According to a calculation of effective masses (r²SCAN on HSE06's structure, without spin-orbit coupling), GaZnLiO3 in P2_1 has an energy separation between the CBM and the opposite-spin conduction band edge of 0.00 eV, a CB to CB+1 separation ΔE at the CBM k-point of 4.21 eV, a minimum energy spacing between the highest and second-highest valence bands near the band edge of 0.00 eV, a minimum eigenvalue of the hole effective-mass tensor of 2.48 m_0, an effective hole mass mh* along the direction of largest mass of 4.54 m_0 and a magnitude of the exchange splitting of the valence band edge of 0.00 eV.